{"compound": "Al2PdMg", "space_group": "Cmcm, orthorhombic", "method": "r²SCAN", "elastic tensor component C44 [GPa]": 34.8, "elastic tensor component C55 [GPa]": 60.3, "elastic tensor component C66 [GPa]": 49.7}
{"compound": "Mn2CrTaO6", "space_group": "R3", "method": "r2SCAN+U", "elastic tensor component C15 [GPa]": -4.4}
{"compound": "AuPdLa2", "space_group": "P21/m, monoclinic", "method": "r²SCAN", "La 5d orbital occupancy per atom": 2.1, "centroid of the occupied La 5d PDOS (EF = 0) [eV]": -2.11, "La 4f orbital occupancy per atom": 0.2, "centroid of the occupied La 4f PDOS (EF = 0) [eV]": -2.17, "Pd 4d orbital occupancy per atom": 9.2, "centroid of the occupied Pd 4d PDOS (EF = 0) [eV]": -3.20}
{"compound": "chalcopyrite AlAgS2", "method": "derived from AMSET without the carriers' screening of phonons (r2SCAN's bands fitted to HSE06's, with spin-orbit coupling), and from the phonons' Boltzmann equation (r2SCAN)", "n-type zT_max at 600 K with κ_lat extrapolated from 300 K": 0.343}